Computed values

Calculations on ordered MgTe0.5Se0.5 (space group P3m1) with r2SCAN+rVV10 yield a single-axis rms displacement u_rms (Mg, 298 K) of 0.134 Å, a single-axis rms displacement u_rms (Te, 298 K) of 0.127 Å and a single-axis rms displacement u_rms (Se, 298 K) of 0.119 Å. Calculations on HoAsS (space group Pnma) with r2SCAN yield a single-axis rms displacement u_rms (Ho, 298 K) of 0.073 Å, a single-axis rms displacement u_rms (As, 298 K) of 0.077 Å and a single-axis rms displacement u_rms (S, 298 K) of 0.074 Å.